We ran r2SCAN on As2 Pb3 [R-3m] and found that its unit cell volume (hexagonal axes) is 442.7 Å³ and its number of atoms in the cell is 15.
When barium dioxide (BaO₂) [Cmcm] is calculated with PBEsol, the unit cell volume is 247.0 Å³, the number of formula units Z is 4 and the volume per atom is 20.58 Å³.
We ran r2SCAN+rVV10 on Ag2 Mn1 S4 Sn1 [I-42m] and found that its unit cell volume is 318.7 Å³ and its number of formula units Z is 2.
When Heusler Ni2MnSn [Fm-3m] is calculated with PET-OMat-S (machine-learned potential), the unit cell volume (16 atoms) is 220.7 Å³ and the volume per atom is 13.79 Å³.